crystal & space group & functional & calculated minimum direct band gap with spin-orbit coupling [eV] \\
\hline
NaIBr3 & P-1 & r²SCAN+rVV10 & 1.81 \\
Sn3Sr2O8 & P63mc & r²SCAN & 2.67 \\
AcY2Na3Te6 & C2/m & r²SCAN+rVV10 & 1.99 \\
PaCs5S5 & C2 & r²SCAN+rVV10 & 1.98 \\